Ba3Sc4O9 (R-3m) was studied in r2SCAN shifted to the HSE06 gap, where its n_∞ equals 2.01, its ε_∞ equals 4.04, its index of refraction n for 589 nm light equals 2.05, its double refraction at long wavelengths equals 0.061, its birefringence at 589 nm equals 0.068 and its Abbe coefficient equals 36.

Cu2BeSnS4 (I-42m, no. 121) was studied in r2SCAN shifted to the HSE06 gap, where its n_∞ equals 2.75, its ε_∞ equals 7.56, its index of refraction n for 589 nm light equals 2.97, its double refraction at long wavelengths equals 0.020, its birefringence at 589 nm equals 0.097 and its direct-transition absorption onset at α = 1 × 10⁴ cm⁻¹ equals 1.16 eV.